Computed values

Compound & Space group & System & Functional & Remark & Result \\
\hline
AgAsBa & P63/mmc & strontium substitutional on silver, under the most favorable growth conditions for the defect & r2SCAN+rVV10 with HSE06 band edges & - & formation energy at the VBM for charge state +1 1.20 eV; formation energy at the VBM for charge state 0 1.88 eV \\
AlGaSe2Te2Zn & P1 & hole-type charge carriers & r2SCAN + SOC & - & Seebeck coefficient at 600 K and a carrier concentration of 1e+18 cm⁻³ 578 μV K⁻¹; Seebeck coefficient at 600 K and a carrier concentration of 1e+19 cm⁻³ 383 μV K⁻¹; Seebeck coefficient at 600 K and a carrier concentration of 1e+20 cm⁻³ 206 μV K⁻¹; Seebeck coefficient at 600 K and a carrier concentration of 1e+21 cm⁻³ 96 μV K⁻¹ \\
RhSSb & Pca21 & - & DFT-r2SCAN & - & conduction-band effective mass 1.00 m₀ \\
La6P2PtS3 & C2/m & - & r2SCAN+rVV10 & - & formation energy -2.04 eV/atom \\
MnO3Tb & Pnma & - & PBEsol+U, on the crystal relaxed again in that, with a U of 3.9 eV on Mn & the highest polar mode's & zone-center TO phonon frequency 577 cm⁻¹ \\
K2NpPd2Se4 & C2/m & - & r2SCAN+rVV10 & - & partial DOS of Pd 4d states at EF per eV and Pd atom 1.00; partial DOS of Np 6d states at EF per eV and Np atom 0.082; partial DOS of Np 5f states at EF per eV and Np atom 0.56; partial DOS of Se 4p states at EF per eV and Se atom 0.54 \\
Amm2 La4O4Se3(100) on Immm CsO(011) & - & - & r2SCAN+rVV10 & - & work per unit area to separate the interface into two free surfaces 0.35 J m-2; shortest interatomic distance across the interface 2.22 Å; interfacial dipole 1.78 eV \\
In5IrLa & P4/mmm & - & PBEsol + SOC & - & intrinsic resistivity at 300 K 16.0 μΩ-cm \\
C12H8Cl2FeO4S8 & P-1 & - & r2SCAN+rVV10 & - & calculated direct band gap 0.14 eV \\
Al4CeIrSi2 & P4/mmm & - & DFT-r2SCAN & - & G 62.4 GPa; elastic modulus 157 GPa; Poisson's ratio (μ) 0.26; D_calc 5.73 g/cc; hydrostatic bulk modulus 108 GPa; A^U 0.32 \\
H2I3Ti & P63/mmc & - & r2SCAN+U+rVV10 & - & zz component of the Ti electric-field-gradient tensor in its principal axis system -8.24 ×10²¹ V/m²; ηQ(Ti) 0.01; absolute value of eQV_zz/h at the titanium nucleus 49.2 MHz; highest-frequency Ti NQR line 10.5 MHz; zz component of the H electric-field-gradient tensor in its principal axis system 3.25 ×10²¹ V/m²; ηQ(H) 0.00 \\
Pd2BiSb & P-6m2 & - & DFT-r2SCAN & - & elastic constant C11 138 GPa; elastic constant C12 102 GPa; elastic constant C13 83.1 GPa; elastic constant C33 149 GPa; elastic constant C44 41.0 GPa \\